| Compound | Space group | Method | Remark | Result |
|---|---|---|---|---|
| As1 In2 P1 S4 Se4 | C2 | PET-OMat-S+D3(BJ) (machine-learned potential) | - | unit cell volume 622.6 Å³; number of atoms in the cell 24 |
| Hg2AsCl | Pmma | r2SCAN+D4 | - | unit cell volume (16 atoms) 469.1 Å³ |
| hafnium cobalt telluride Hf<sub>6</sub>CoTe<sub>2</sub> | P-62m | PET-OMat-S (machine-learned potential) | - | unit cell volume 185.7 Å³; number of atoms in the cell 9 |
| Nd2 S5 Si1 | P2<sub>1</sub>/c | DFT-HSE06 | - | unit cell volume (Z = 4) 720.6 Å³ |
| RbSrMg<sub>4</sub> intermetallic | F-43m | DFT-r2SCAN | - | unit cell volume (Z = 4) 811.0 Å³ |
| olivine-type LiCdAsO<sub>4</sub> | - | r2SCAN+rVV10 | - | unit cell volume (Z = 4) 343.6 Å³ |
| trigonal Te | - | MACE-MPA-0 (machine-learned potential) | doubtful | unit cell volume 97.84 Å³; number of atoms in the cell 3; volume per atom 32.61 Å³ |
| As2 Cu1 Ga3 Se2 | P-4m2 | DFT-r2SCAN | - | unit cell volume 178.4 Å³; number of formula units Z 1 |
| barium magnesium copper arsenide Ba<sub>3</sub>Mg<sub>2</sub>Cu<sub>2</sub>As<sub>4</sub> | P-3m1 | DFT-r2SCAN | - | unit cell volume (11 atoms) 285.2 Å³ |
| Nb2MoO8 | C2/m | DFT (LDA) | - | unit cell volume (Z = 2) 298.4 Å³ |
| Zn4V2O9 | P21 | DFT-HSE06 | - | unit cell volume 732.0 Å³; number of formula units Z 4; volume per atom 12.20 Å³ |
| beta-Sn<sub>3</sub>N<sub>4</sub> | - | PET-OMat-S+D3(BJ) (machine-learned potential) | - | unit cell volume 235.0 Å³; number of formula units Z 2 |
| cubic TiBr<sub>4</sub> | - | PET-OMATPES (a learned potential that was trained on r2SCAN), at its own relaxed structure and not DFT's | - | unit cell volume (40 atoms) 1504 Å³ |
| B2 Cr1 Hf1 O6 | P-1 | DFT-PBE | - | unit cell volume (Z = 1) 106.2 Å³; volume per atom 10.62 Å³ |
| Ni<sub>3</sub>Al intermetallic | Fm-3m | DFT (LDA) | - | unit cell volume 170.3 Å³; number of formula units Z 4 |
| Ti4N3 | R-3m | DFT-PBEsol | - | unit cell volume (hexagonal axes) 219.6 Å³; number of atoms in the cell 21; volume per atom 10.46 Å³ |